- rubidium titanium bromide (Rb₃TiBr₆) [P2₁/c]: r2SCAN+U+rVV10 shifted to the HSE06 gap principal refractive index at 589 nm (11° from a) 1.78, RI at 589 nm (along b) 1.79, index of refraction at 589 nm for light polarized 23° from the c-axis 1.80
- scandium indium sulfide (ScInS₂) [R3m]: r2SCAN shifted to the HSE06 gap index of refraction at 589 nm for light polarized perpendicular to the c-axis 3.73, n (E ∥ c, λ = 589 nm) 3.80
- Cs3La2CeSe6 [C2/m]: r2SCAN+rVV10 shifted to the HSE06 gap index of refraction at 589 nm for light polarized perpendicular to the ab-plane 2.06, refractive index along the a axis at 589 nm 2.13, RI at 589 nm (along b) 2.13
- GaCoBrCl₄ [P1̄]: r2SCAN+U+rVV10 shifted to the HSE06 gap principal refractive index at 589 nm (axis close to the bc-plane normal) 1.77, n (λ = 589 nm, E at 24° to b) 1.82, index of refraction at 589 nm for light polarized 3° from the c-axis 1.85
- holmium uranium oxide (Ho₂UO₆) [Immm]: r2SCAN shifted to the HSE06 gap refractive index along the a axis at 589 nm 2.36, RI at 589 nm (along b) 2.35, n (E ∥ c, λ = 589 nm) 2.41
- CaAlO₄B [Ccc2]: r2SCAN shifted to the HSE06 gap refractive index along the a axis at 589 nm 1.59, RI at 589 nm (along b) 1.58, n (E ∥ c, λ = 589 nm) 1.61
- C12H16N4Na [C2/c]: r2SCAN+rVV10 shifted to the HSE06 gap index of refraction at 589 nm for light polarized 52° from the c-axis 1.60, RI at 589 nm (along b) 2.07, principal refractive index at 589 nm (30° from a) 2.57
- C₁₂H₈O₄Pb [C2/c]: r2SCAN+rVV10 shifted to the HSE06 gap n (E ∥ c, λ = 589 nm) 1.77, RI at 589 nm (along b) 2.12, index of refraction for 589 nm light polarized perpendicular to the bc-plane 2.73
- MoO(PO4) [Cc]: r2SCAN+U shifted to the HSE06 gap RI at 589 nm (along b) 1.97, index of refraction at 589 nm for light polarized 28° from the c-axis 2.03, principal refractive index at 589 nm (56° from a) 2.18
- SrRhP₂O₈ [C2/m]: r2SCAN shifted to the HSE06 gap index of refraction at 589 nm for light polarized 3° from the c-axis 1.97, RI at 589 nm (along b) 2.19, principal refractive index at 589 nm (axis close to the bc-plane normal) 3.12
- barium silver niobium sulfide (Ba₃AgNbS₆) [R3̄c]: r2SCAN+rVV10 shifted to the HSE06 gap index of refraction at 589 nm for light polarized perpendicular to the c-axis 3.56, n (E ∥ c, λ = 589 nm) 3.41
- cesium sodium silver arsenide (CsNaAgAs) [P2₁/m]: r2SCAN+rVV10 shifted to the HSE06 gap principal refractive index at 589 nm (36° from a) 2.84, RI at 589 nm (along b) 3.48, index of refraction at 589 nm for light polarized 44° from the c-axis 3.36